1. CrRh6Ga5 [Cmmm]: r2SCAN average volume per atom 13.6 Å^3/atom